Simulation summary

UPdPt₄ [F-43m]
functional: mBEEF
volume of the unit cell (24 atoms): 394.5 Å³
volume per atom: 16.44 Å³

HfAu₃ [Pmmn]
functional: PBE
unit cell volume (Z = 2): 146.8 Å³
volume per atom: 18.35 Å³

BeCdGeS₃O [P1]
functional: PBEsol
volume of the unit cell: 128.4 Å³
number of formula units Z: 1

NbRuNiAl [I-4m2]
functional: SevenNet-l3i5 (machine-learned potential)
unit cell volume (8 atoms): 114.5 Å³

Y₃AsS₃ [Pm-3m]
functional: r²SCAN
volume of the conventional unit cell: 175.0 Å³
number of formula units Z: 1

CsGeF₃ [R3c]
functional: PBEsol
unit cell volume (hexagonal axes, 30 atoms): 625.9 Å³

K₄Fe₃RuO₈ [P-4]
functional: r²SCAN
cell volume (16 atoms): 258.2 Å³

In₃PAsSb [P3m1]
functional: PET-OMat-S (machine-learned potential)
volume of the conventional unit cell: 184.7 Å³
number of atoms in the cell: 6

TiGeO₄ [Cmmm]
functional: LDA
unit cell volume (Z = 2): 116.3 Å³

Tl₂BiSbO₄ [C2]
functional: r2SCAN+rVV10
unit cell volume: 320.6 Å³
number of formula units Z: 2

Cd₅Hg₅S₂Se₈ [Cm]
functional: PET-MAD-S 1.6 (machine-learned potential)
unit cell volume: 1143 Å³
number of formula units Z: 2

SrZnInSi2 [Imm2]
functional: N12
unit cell volume: 203.8 Å³
number of formula units Z: 2

InAl(BO₃)₂ [R-3]
functional: r²SCAN
cell volume (hexagonal axes): 273.6 Å³
number of formula units Z: 3

ZrFe₆Al₆ [Immm]
functional: PBE
unit-cell volume: 355.2 Å³
number of atoms in the cell: 26
volume per atom: 13.66 Å³

AgCuSb [F-43m]
functional: PET-OMat-S (machine-learned potential)
unit cell volume: 239.6 Å³
number of formula units Z: 4

NaCoTiO₄ [Pnma]
functional: PBE+U
volume of the conventional unit cell: 294.8 Å³
number of atoms in the cell: 28

CdGeAsSb [Cc]
functional: PBEsol
cell volume: 445.3 Å³
number of atoms in the cell: 16

AgMnRhCl₆ [P-31c]
functional: r2SCAN+U
cell volume (Z = 2): 403.7 Å³

CaC [Immm]
functional: r²SCAN
unit cell volume (8 atoms): 139.4 Å³

LaRuZn₂ [Pnma]
functional: r²SCAN
unit-cell volume: 312.8 Å³
number of atoms in the cell: 16

LaMnO₄ [I4₁/amd]
functional: r2SCAN+U
cell volume: 358.1 Å³
number of atoms in the cell: 24

Li₂TbIn [Fm-3m]
functional: PBEsol
unit cell volume (Z = 4): 311.2 Å³

Zr₇Cr [Cmmm]
functional: r²SCAN
conventional cell volume: 347.3 Å³
number of formula units Z: 2
volume per atom: 21.71 Å³

hexagonal Ti₅Si₃
functional: revPBE+D3
conventional cell volume: 231.5 Å³
number of atoms in the cell: 16
volume per atom: 14.47 Å³

wurtzite MgSe
functional: r2SCAN+D3(BJ)
cell volume: 103.6 Å³
number of formula units Z: 2

Zn₂AuGe [F-43m]
functional: PET-OMat-S (machine-learned potential)
conventional cell volume: 276.3 Å³
number of formula units Z: 4
volume per atom: 17.27 Å³

Y₂Ga₂Ti₂N [I4/mmm]
functional: PET-MAD-S 1.6 (machine-learned potential)
volume of the unit cell (14 atoms): 315.6 Å³

Fe4Ni3 [C2/m]
functional: EAM (force field)
unit-cell volume: 157.8 Å³
number of atoms in the cell: 14

Ta3AlC [Cmcm]
functional: r²SCAN
conventional cell volume (Z = 4): 295.4 Å³
volume per atom: 14.77 Å³

beta-Ge₃N₄
functional: r²SCAN
unit cell volume: 172.6 Å³
number of atoms in the cell: 14

AlGa₃O₆ [Cm]
functional: PBE
cell volume: 213.7 Å³
number of formula units Z: 2
volume per atom: 10.68 Å³

Hg₅S₄Te [R3m]
functional: PBEsol
conventional cell volume (hexagonal axes): 811.5 Å³
number of formula units Z: 3